First-principles data

r²SCAN+U+rVV10 run on NH4FePO4·H2O [Pc, monoclinic] finished: AFM ordering temperature (T_N) = 11 K, magnetic ordering temperature in the mean-field approximation = 45 K, Weiss constant θ = -51 K, bandwidth of spin-wave excitations = 6.2 meV, max. magnon speed = 3.5 km s⁻¹, lowest magnon propagation speed = 0.07 km s⁻¹ [measured: NH4FePO4(H2O) (Pmn21): Néel temperature = 26 K, Curie-Weiss temperature = -65 K]
DFT-r2SCAN run on Ti2VIn [P4/mmm, tetragonal] finished: AFM ordering temperature (T_N) = 219 K, magnetic ordering temperature in the mean-field approximation = 284 K, Weiss constant θ = 181 K, bandwidth of spin-wave excitations = 210 meV
r²SCAN+rVV10 run on Cs2Gd6N2Te7 [C2/m] finished: AFM ordering temperature (T_N) = 5.4 K, magnetic ordering temperature in the mean-field approximation = 9.2 K, Weiss constant θ = -7.4 K, bandwidth of spin-wave excitations = 0.95 meV, max. magnon speed = 0.22 km s⁻¹, lowest magnon propagation speed = 0.18 km s⁻¹
r²SCAN+U run on GaNbVO6 [P4_2nm, tetragonal] finished: AFM ordering temperature (T_N) = 10 K, magnetic ordering temperature in the mean-field approximation = 15 K, Weiss constant θ = -10 K, bandwidth of spin-wave excitations = 8.1 meV, max. magnon speed = 5.3 km s⁻¹, lowest magnon propagation speed = 2.2 km s⁻¹
DFT-r2SCAN run on TlRa2LaCu2O7 [Pmm2, orthorhombic] finished: AFM ordering temperature (T_N) = 172 K, magnetic ordering temperature in the mean-field approximation = 322 K, Weiss constant θ = -312 K, bandwidth of spin-wave excitations = 424 meV, max. magnon speed = 130 km s⁻¹, lowest magnon propagation speed = 6.0 km s⁻¹